With DFT (PBEsol), we obtain for intermetallic V2Mo in I4/mmm a unit cell volume (Z = 2) of 81.84 Å³. Calculations on RaCeAs2 in R-3m with r2SCAN+rVV10 yield a unit cell volume (hexagonal axes) of 384.4 Å³ and a number of atoms in the cell of 12. With DFT (PBEsol), we obtain for Fe4CoGe (iron cobalt germanide) in P4/mmm a unit cell volume of 67.26 Å³ and a number of atoms in the cell of 6. Calculations on lutetium hafnate in C2/m with DFT (r2SCAN) yield a unit cell volume of 343.2 Å³, a number of formula units Z of 2 and a volume per atom of 15.60 Å³. With DFT (r2SCAN), we obtain for Sc3HfSn2N2 (scandium hafnium tin nitride) in P3m1 a unit cell volume (Z = 1) of 134.6 Å³ and a volume per atom of 16.83 Å³. Calculations on intermetallic ZrWCr4 in Pmma with DFT (PBEsol) yield a unit cell volume (Z = 2) of 163.3 Å³. With DFT (PBEsol), we obtain for NaCl-type lanthanum monosulphide a unit cell volume of 196.1 Å³ and a number of atoms in the cell of 8. With DFT (r2SCAN), we obtain for indium monobismuthide in F-43m a unit cell volume (Z = 4) of 308.5 Å³.